Simulation summary

Within r²SCAN with HSE06's shift, a-(SiO2)0.851(P2O5)0.063(B2O3)0.046(Al2O3)0.04 (remark: a learned potential made the glass) is found to have a theoretical Tauc bandgap Eg of 7.692 eV and a refractive index at 633 nm of 1.472.